Simulation summary

| crystal | symmetry | case | theory | remark | result | lab value |
|---|---|---|---|---|---|---|
| Ta3B2(100)/SnO2(110) interface | - | - | r²SCAN+rVV10 with HSE06 band edges | this method failed a lab check: a barrier's change between two metals on one substrate | φBn -0.479 eV; φBp 3.33 eV | - |
| FeCr2B2 | Immm, #71 | - | r²SCAN | - | nearest-neighbour B–B distance 1.74 angstrom; Fe–B nearest-neighbor distance 2.02 angstrom; Cr–B nearest-neighbor distance 2.20 angstrom | - |
| K3O(NO2) | I4cm | - | HSE06 | - | calculated band gap Eg 1.31 eV | - |
| Bi2PdNd(101) surface | P4/nmm, #129 | - | r²SCAN+rVV10 | - | work function 4.35 eV | - |
| ZrGeO4(112)/InSb(110) junction | - | - | r²SCAN+rVV10 | - | interfacial work of separation 0.697 J m⁻²; smallest cross-interface atomic separation 2.12 angstrom; interface dipole 0.979 eV | - |
| Ni2CrMo | P4/mmm, #123 | - | r²SCAN | - | m(Mo) -0.69 μ_B; m(Cr) 2.09 μ_B; m(Ni) 0.15 μ_B | - |
| β-Ga2O3 | - | - | r²SCAN | - | calculated min. direct gap 3.05 eV | smallest direct gap = 4.9 eV (β, ARPES) |
| Ru2FeCr | Amm2, #38 | - | r²SCAN | - | chromium electric field gradient (Vzz) 1.73 ×10²¹ V/m²; η of the EFG at Cr 0.59; magnitude of the Cr quadrupole coupling constant 6.26 MHz; highest Cr NQR frequency 3.31 MHz; iron electric field gradient (Vzz) 3.30 ×10²¹ V/m²; η of the EFG at Fe 0.46 | - |
| amorphous zirconium titanium oxide (Ti/(Zr+Ti) = 0.36) | - | - | r²SCAN+rVV10 | a learned potential made the glass | minimum thermal conductivity at room temperature (Cahill-Pohl model) 1.1 W/mK; glass-limit thermal conductivity from Cahill's formula for T ≫ ΘD 1.4 W/mK; longitudinal acoustic (LA) sound velocity vLA 6.23 km/s; vT 3.28 km/s | - |
| scheelite-type CrSrO4 | - | As dopant on a Cr site, at the defect's most favorable μ limit | r²SCAN with HSE06 band edges | - | defect formation energy at mid-gap 1.16 eV | - |
| NiGeO3 | R-3, #148 | - | r²SCAN+U and HSE06 | - | ωLO,max 728 cm-1 | - |
| InBa2O3Cl | P4/nmm, #129 | - | PBEsol | - | static relative permittivity 25.3 | - |
| MgGeAs2 | I-42d, #122 | compare: mixture | PBEsol against the same mixture relaxed again | - | formation energy with respect to competing phases (PBEsol) 35 meV atom⁻¹ | - |
| stillwellite-type LaSiBO5 | P3_1, #144 | - | r²SCAN | - | Psp 3.4 μC cm⁻²; switching energy barrier ΔE (upper limit) 0.7 meV atom⁻¹; upper bound on the polar well depth 0.7 meV atom⁻¹; upper limit on the intrinsic ferroelectric switching field Esw 8.1 MV/cm; total-energy difference E(nonpolar reference) − E(polar) 0.7 meV atom⁻¹ | - |
| TaSe5(021) surface | Cmcm, #63 | - | r²SCAN+rVV10 | - | E_surf 0.15 J m⁻² | - |
| ZnLaSi | Pmmm, #47 | - | r²SCAN | - | magnetization M 0.06 μ_B/atom | - |
| SnZnCuAgSe4 | I-4, #82 | absolute temperature 300 K | r²SCAN+rVV10 | - | lattice thermal conductivity (kL) 1.9 W/mK; isotopically pure κph 1.9 W/mK; lattice thermal conductivity κL for 100 nm grains 1.1 W/mK; phonon thermal diffusivity 1.2 mm²/s; volumetric heat capacity at constant volume 1.63 MJ/(m³ K); heat-capacity-weighted relative anharmonic linewidth (% of phonon frequency) 4.6 | - |
| Mg4K2Cs2SbAs3 | I4mm, #107 | (001) plane strained biaxially by +1.5%, remaining dimensions unchanged | HSE06 | - | calculated Eg^dir 1.601 eV; total energy per atom referenced to zero strain 2.748 meV atom⁻¹; mean biaxial stress (tension positive) 0.915 GPa | - |
| PtGeS | Pca2_1, #29 | - | r²SCAN | - | me* along c 0.22 m_0; electron m* (∥ a) 0.26 m_0; electron m* (∥ b) 0.37 m_0 | - |
| RhFeGe2 | Pmc2_1, #26 | - | r²SCAN+SOC | - | orbital moment of Fe for a-axis magnetisation 0.061 μ_B; orbital moment of Rh for a-axis magnetisation 0.003 μ_B; orbital magnetic moment of rhodium with spins along the b axis 0.001 μ_B | - |
| CdHg2SeS2 | Cmc2_1, #36 | CB electrons | HSE06+SOC | - | thermoelectric power (TEP) at 600 K with doping of 1e+18 per cubic centimetre -270 uV/K; thermoelectric power (TEP) at 600 K with doping of 1e+19 per cubic centimetre -112 uV/K | - |
| stannite ZnCu2GeSe4 | I-42m, #121 | - | r²SCAN | - | copper electric field gradient (Vzz) -1.43 ×10²¹ V/m²; η of the EFG at Cu 0.00; magnitude of the Cu quadrupole coupling constant 7.59 MHz; highest Cu NQR frequency 3.79 MHz; zinc electric field gradient (Vzz) 1.55 ×10²¹ V/m²; η of the EFG at Zn 0.00 | - |
| GaInZnO4 | Cmcm, #63 | Li dopant on a Zn site | r²SCAN with HSE06 band edges | further charges may be stable | acceptor ionization energy (0/−1) 1.19 eV; (0/−1) thermodynamic transition level below the conduction band edge 1.55 eV | - |
| GaYO2 | R-3m, #166 | - | r²SCAN+rVV10 | - | volume 15.3 Å³/atom | - |
| MoO3 | P4/nmm, #129 | hole carriers | r²SCAN+SOC | The undoped crystal's own electrons and holes change the coefficient by 10 μV/K or more up to 10²⁰ per cm³ at 300 K, up to 10²⁰ at 600 K and up to 10²¹ at 900 K, and the second set's often at heavier doping and lower temperature too. Those values, of which some even have their sign reversed, hang on the gap, and on giving electrons and holes the same relaxation time. r2SCAN usually makes a gap too narrow. HSE06 gives these bands a gap of 0.82 eV | thermoelectric power (TEP) at 900 K with doping of 1e+18 per cubic centimetre -99 uV/K; thermoelectric power (TEP) at 900 K with doping of 1e+19 per cubic centimetre -97 uV/K; thermoelectric power (TEP) at 900 K with doping of 1e+20 per cubic centimetre -63 uV/K; thermoelectric power (TEP) at 900 K with doping of 1e+21 per cubic centimetre 124 uV/K | - |
| W3AlN6 | P6_3/mcm, #193 | - | r²SCAN | - | magnetization M 0.00 μ_B/atom | - |
| KSbO3 | Fd-3m, #227 | - | r²SCAN | - | potassium electric field gradient (Vzz) 9.37 ×10²¹ V/m²; η of the EFG at K 0.00; magnitude of the K quadrupole coupling constant 13.7 MHz; highest K NQR frequency 6.83 MHz; antimony electric field gradient (Vzz) -2.32 ×10²¹ V/m²; η of the EFG at Sb 0.00 | - |
| NbOIBrCl | C2, #5 | - | r²SCAN+rVV10 | - | calculated band gap Eg 1.53 eV | - |
| Ag7Cu | P4/mmm, #123 | - | r²SCAN+rVV10 | - | magnetization M 0.00 μ_B/atom | - |
| cristobalite-type BPO4 | I-4, #82 | - | r²SCAN | - | stiffness matrix element C16 0.1 GPa | - |
| ZrTiMoLi | F-43m | - | PBEsol | without LO-TO splitting | ω_max(Γ) 422 cm-1 | - |
| MnW3V4 | P4/mmm, #123 | - | r²SCAN+rVV10 | - | E_f -0.08 eV per atom | - |